crystal & symmetry & functional & result \\
\hline
RbMnW2O8 & C2/c & PBE+U & unit cell volume (48 atoms) 926.9 Å³ \\
VSeF2 & P21/c & r2SCAN+U+rVV10 & conventional cell volume 271.0 Å³; number of atoms in the cell 16 \\
tetradymite-type Sb₂Te₂Se & - & revPBE+D3 & unit cell volume (hexagonal axes, 15 atoms) 433.8 Å³ \\
monoclinic Ca₂Co₃Fe₂O₁₀ & C2 & r2SCAN & unit cell volume (Z = 2) 381.8 Å³; volume per atom 11.23 Å³ \\
monoclinic LiNi₂MnO₄ & P2/c & r2SCAN+U & unit cell volume 144.3 Å³; number of formula units Z 2 \\
trigonal SnSi₅C₆ & P31m & PET-MAD-S 1.6 (machine-learned potential) & cell volume 134.5 Å³; number of atoms in the cell 12 \\
monoclinic MgTeO₄ & P2/c & r2SCAN & cell volume (Z = 2) 131.3 Å³; volume per atom 10.94 Å³ \\
triclinic Ba₅PdZn₄ & P1̄ & r2SCAN & unit cell volume 688.2 Å³; number of formula units Z 2; volume per atom 34.41 Å³ \\
tetragonal CSi₃ & P4̄m2 & PBEsol & unit cell volume 58.31 Å³; number of atoms in the cell 4 \\
monoclinic La₂NbO₅ & C2/m & HSE06 & unit-cell volume 487.7 Å³; number of formula units Z 4; volume per atom 15.24 Å³ \\
monoclinic SrGa₂P₂ & P2₁/c & r2SCAN & unit cell volume 450.6 Å³; number of atoms in the cell 20; volume per atom 22.53 Å³ \\
monoclinic YTaS₄ & P2/m & HSE06+D3 & unit cell volume (6 atoms) 140.5 Å³ \\